DFT results

InAlAs2(110)–Ta2AlC interface by r2SCAN meta-GGA -> γ_int 0.88 J/m²
Ag3NpI2Cl6 (#12) by r2SCAN+rVV10 -> saturation magnetisation μ_0M_s 0.074 T
MnNiF6 (#148), (11-20)-oriented surface, slab thickness = 12.4 Å by HSE06 hybrid DFT -> magnetic moment 0.6 μB/atom
HfIrGe2 (#129) by r2SCAN meta-GGA -> volume per atom 17 Å³/atom
Cs2Li3I5 (#12), (010)-oriented surface, slab thickness = 4.7 Å by HSE03+SOC -> surface IP 6.4 eV
Ru3Pt2Ni (#123), under biaxial strain of +1.5% in the (100) plane by WC -> density of states N(E) averaged over approximately EF ± 0.2 eV 1.367 states/eV per atom
Rb4Au4Se3S (#44) by r2SCAN meta-GGA -> mean high-frequency relative permittivity 4.326, mean long-wavelength refractive index 2.080
SiO glass (atomic ratio Si:O = 33.3:66.7), holes trapped by the film itself by HSE06 hybrid DFT (remark: this method failed its lab check; a learned potential made the glass; HSE06 spreads holes too much in silica; often metastable) -> standard deviation of the (+1/0) charge transition level above the VBM across sites 0.14 eV
Bi2GeTe4 (#166) by r2SCAN+rVV10 -> √⟨u²⟩ per Cartesian component for Bi at 298 K 0.120 angstrom, √⟨u²⟩ per Cartesian component for Ge at 298 K 0.144 angstrom, √⟨u²⟩ per Cartesian component for Te at 298 K 0.104 angstrom
Hg2SeTe (#115), (100)-oriented surface, slab thickness = 20.2 Å by DFT-LDA -> vacuum work function 5.1 eV
Sr2PdPt4Ga3 (#115) by r2SCAN meta-GGA -> Sr-site Vzz 3.32 ×10²¹ V/m², Sr quadrupolar asymmetry parameter ηQ 0.02, Sr quadrupolar coupling constant CQ (absolute value) 24.5 MHz, highest-frequency Sr NQR line 4.09 MHz, Pd-site Vzz -0.97 ×10²¹ V/m², Pd quadrupolar asymmetry parameter ηQ 0.00
MgPd2Ag2 (C2/m) by r2SCAN meta-GGA -> absorptive part ε2 of the interband dielectric function averaged from 800 to 2500 nm 14
MgGa2SiAs4 (#121) by r2SCAN meta-GGA -> density 4.42 g cm⁻³, E_hull (compound itself excluded from the hull) 14 meV/atom, atomisation energy per atom 3.37 eV/atom
SrCuNb2O6F (I-4m2), holes by HSE06+SOC (remark: The holes are so heavy that they may hop rather than move in bands, which the calculation assumes) -> Seebeck coefficient α for a doping density of 1e+19/cm³ at 900 K 599 uV/K, Seebeck coefficient α for a doping density of 1e+20/cm³ at 900 K 416 uV/K, Seebeck coefficient α for a doping density of 1e+21/cm³ at 900 K 218 uV/K
Ba3Al10GeO20 (C2/m), (100) surface, ending in 2 O over Ba by r2SCAN meta-GGA -> outward displacement of the outermost O atoms relative to the slab centre -0.39 angstrom
zinc-blende GaAs (F-43m), Mg on Ga's site next to Zn on Ga's site by HSE06 hybrid DFT -> spin magnetic moment in the -2 charge state 0 μ_B
Ba(ClO4)2·3H2O (#176), (11-22)-oriented surface, top layer O, then half a layer of H and 2 O by r2SCAN meta-GGA -> outward displacement of the outermost O atoms relative to the slab centre 0.15 angstrom
MgGe2O5 (#2), 300 K by r2SCAN meta-GGA -> κph 8.5 W m⁻¹ K⁻¹, lattice thermal conductivity without isotope scattering 8.6 W m⁻¹ K⁻¹, lattice thermal conductivity of a polycrystal with 100 nm grains 5.8 W m⁻¹ K⁻¹, thermal diffusivity of the lattice 2.9 mm²/s, volumetric specific heat at constant volume 2.88 MJ/(m³ K), heat-capacity-weighted mean anharmonic linewidth relative to frequency (%) 1.6
Na2ScO6Cl (#148) by MACE-MPA-0 (machine-learned potential) -> lowest Γ-point phonon frequency excluding acoustic modes (imaginary reported as negative) -211.1 1/cm
Fe3Ge2 (#187) by r2SCAN meta-GGA -> maximum local magnetic moment 2.72 μ_B, saturation magnetisation μ_0M_s 1.19 T, spin polarization ratio at the Fermi energy (absolute value) 34 %, E(lowest non-FM order) − E(FM) 46 meV per magnetic atom [experimental value: Fe1.5Ge (alloy, Ni2In type, P63/mmc): saturation moment per atom = 0.84 μB]
AlP(110)–Hf interface by r2SCAN meta-GGA -> γ_int -0.18 J/m²
KMnCrSe3 (P21/m) by r2SCAN meta-GGA -> effective electron mass in the b direction 3.4 m₀, me* at 9° from c 8.4 m₀
Li4SrN2 (#141), 300 K by r2SCAN meta-GGA -> median MFP of heat-carrying phonons 17 nm, median group speed of heat-conducting phonon modes 3.3 km/s, median heat-carrier lifetime 3.8 ps
Y3Rh4Sn (R-3m) by r2SCAN meta-GGA -> imaginary part of the dielectric constant due to interband transitions at 3 eV 11, imaginary part of the dielectric constant due to interband transitions at 5 eV 12